- CaLa2ScSe4 (space group #10): r2SCAN+rVV10 convex hull distance ΔE_hull 65 meV atom⁻¹, E_coh 5.33 eV atom⁻¹, N(EF) 0.50 per eV per atom, γ_band 9.44 mJ/(mol K²), ρ 5.57 g/cm3
- (101)-oriented CaLaCo4As4 surface (space group #123), 7.4 Å thick layer: PBEsol+DMFT electronic specific heat coefficient Cel/T 23.02 mJ/(mol K²)
- (10-10)-oriented La3RhAg2In3 surface (space group #189), 6.5 Å thick layer: PBEsol+DMFT electronic specific heat coefficient Cel/T 25.344 mJ/(mol K²)
- ZrCo2P2 (space group #164), uniaxial strain ε = +2% along [11-20]: PBEsol+DMFT electronic specific heat coefficient Cel/T 14.475 mJ/(mol K²)
- Si0.51Ca0.39B0.1O1.17N0.26 glass: r2SCAN+rVV10 (remark: a learned potential made the glass) vibrational entropy at 300 K 1.92 k_B per atom, ZPVE 92.6 meV atom⁻¹
- Ta2O5-Al2O3-ZrO2 glass (30.5 mol% ZrO2 and 26.3 mol% Al2O3, balance Ta2O5): r2SCAN+rVV10 (remark: a learned potential made the glass) vibrational entropy at 300 K 2.19 k_B per atom, ZPVE 76.4 meV atom⁻¹
- Y4SnPS2 (space group #10): DFT (r2SCAN) convex hull distance ΔE_hull 76 meV atom⁻¹, E_coh 5.42 eV atom⁻¹, N(EF) 0.29 per eV per atom, γ_band 5.44 mJ/(mol K²), ρ 4.93 g/cm3, SOC-corrected formation energy -1.792 eV atom⁻¹
- BaCu2GaAl2 (space group #63): DFT (r2SCAN) convex hull distance ΔE_hull 33 meV atom⁻¹, E_coh 3.65 eV atom⁻¹, N(EF) 0.21 per eV per atom, γ_band 3.00 mJ/(mol K²), ρ 5.67 g/cm3
- rutile PtO2: DFT (r2SCAN) convex hull distance ΔE_hull 38 meV atom⁻¹, E_coh 4.37 eV atom⁻¹, N(EF) 0.27 per eV per atom, γ_band 1.95 mJ/(mol K²), ρ 11.54 g/cm3, SOC-corrected formation energy -0.621 eV atom⁻¹; vs measured: PtO2 (P-3m1): density = 10.2 g/cm³; PtO2 (phase not stated): formation enthalpy = -133.98 kJ/mol (298 K)
- Fe3Co (space group P4/mmm): PET-OMat, by thermodynamic integration melting temperature from a universal interatomic potential 1349 K, heat of fusion by a universal potential 76.8 kJ/mol, solid-to-liquid volume change predicted by a foundation-model potential 3.8 %
- SrIrAl2 (space group #160): DFT (r2SCAN) convex hull distance ΔE_hull 46 meV atom⁻¹, E_coh 4.70 eV atom⁻¹, N(EF) 0.38 per eV per atom, γ_band 3.56 mJ/(mol K²), ρ 5.96 g/cm3, SOC-corrected formation energy -0.666 eV atom⁻¹
- Ti2TaW5 (space group C2/m), +3% biaxial strain in the (001) plane: PBEsol+DMFT electronic specific heat coefficient Cel/T 16.200 mJ/(mol K²)
- BaCrSn2F8 (space group #2): r2SCAN+U+rVV10 phonon contribution to the entropy (T = 50 K) 44 J/(mol K), phonon contribution to the entropy (T = 100 K) 125 J/(mol K), phonon contribution to the entropy (T = 200 K) 264 J/(mol K), phonon contribution to the entropy (T = 298 K) 366 J/(mol K), phonon contribution to the entropy (T = 600 K) 563 J/(mol K), phonon contribution to the entropy (T = 1000 K) 713 J/(mol K)
- Y3ThH6 (space group R-3m): r2SCAN, harmonic, at constant volume harmonic heat capacity CV at 298 K (r2SCAN) 123 J/(mol K)
- ZnCo2Te4 (space group #227): DFT (r2SCAN) convex hull distance ΔE_hull 71 meV atom⁻¹, E_coh 3.06 eV atom⁻¹, N(EF) 0.26 per eV per atom, γ_band 4.27 mJ/(mol K²), ρ 7.11 g/cm3, SOC-corrected formation energy -0.193 eV atom⁻¹
- YSc2Zr (space group #12): DFT (r2SCAN) convex hull distance ΔE_hull 62 meV atom⁻¹, E_coh 4.41 eV atom⁻¹, N(EF) 1.06 per eV per atom, γ_band 9.96 mJ/(mol K²), ρ 4.21 g/cm3
- ordered W0.25Mo0.75 (space group #10): DFT (r2SCAN) convex hull distance ΔE_hull 4 meV atom⁻¹, E_coh 6.21 eV atom⁻¹, N(EF) 0.51 per eV per atom, γ_band 1.19 mJ/(mol K²), ρ 12.46 g/cm3, SOC-corrected formation energy 0.005 eV atom⁻¹
- Sc2ZrGa (space group P4/mmm): DFT (r2SCAN) convex hull distance ΔE_hull 75 meV atom⁻¹, E_coh 4.48 eV atom⁻¹, N(EF) 0.84 per eV per atom, γ_band 7.88 mJ/(mol K²), ρ 4.88 g/cm3
- Rb2CdZn3F12 (space group #166): DFT (r2SCAN) convex hull distance ΔE_hull 19 meV atom⁻¹, E_coh 3.39 eV atom⁻¹, N(EF) 0.25 per eV per atom, γ_band 10.6 mJ/(mol K²), ρ 4.23 g/cm3
- TiCo2Si (space group Fm-3m), (110) surface, 6.0 Å film: PBEsol+DMFT electronic specific heat coefficient Cel/T 10.724 mJ/(mol K²)
- Hf4Co2AsP (space group #6): DFT (r2SCAN) convex hull distance ΔE_hull 47 meV atom⁻¹, E_coh 5.98 eV atom⁻¹, N(EF) 0.57 per eV per atom, γ_band 10.80 mJ/(mol K²), ρ 11.78 g/cm3, SOC-corrected formation energy -0.838 eV atom⁻¹
- Ta3SnB2 (space group #194): DFT (r2SCAN) convex hull distance ΔE_hull 79 meV atom⁻¹, E_coh 7.12 eV atom⁻¹, N(EF) 0.29 per eV per atom, γ_band 4.02 mJ/(mol K²), ρ 12.78 g/cm3, SOC-corrected formation energy -0.544 eV atom⁻¹
- La2Al3Ge (space group #166): DFT (r2SCAN) convex hull distance ΔE_hull 109 meV atom⁻¹, E_coh 4.32 eV atom⁻¹, N(EF) 0.47 per eV per atom, γ_band 6.60 mJ/(mol K²), ρ 5.40 g/cm3
- La6AlTe2 (space group #189): r2SCAN+rVV10 convex hull distance ΔE_hull 35 meV atom⁻¹, E_coh 4.70 eV atom⁻¹, N(EF) 0.74 per eV per atom, γ_band 15.75 mJ/(mol K²), ρ 6.40 g/cm3, SOC-corrected formation energy -0.902 eV atom⁻¹